First-principles data

r²SCAN predicts that GaFe2Y [Pmma] has a magnetic moment per formula unit of 4.27 μB.